| Formula | Symmetry | Method | Result |
|---|---|---|---|
| CaMgGe2O6 | C2/c | HSE06 | ε_inf 3.05; optical index n 1.75; Δn 0.042; optical reflectivity at photon energies below Eg 0.074; optical polarizability 11.9 Å³ per formula unit |
| CdCl2-type nickel diiodide | - | PBE0 | ε_inf 4.63 |
| molybdenum ferrite (Fe₂MoO₄) | C2/m | HSE06 | ε_inf 6.52; optical index n 2.55; Δn 0.351; optical reflectivity at photon energies below Eg 0.191; optical polarizability 12.4 Å³ per formula unit |
| Hf(P2S6)2 | I41/a | r2SCAN | ε_inf 5.45; lattice contribution to the static dielectric constant 2.64; optical index n 2.34; Δn 0.389; optical reflectivity at photon energies below Eg 0.160; optical polarizability 57.4 Å³ per formula unit |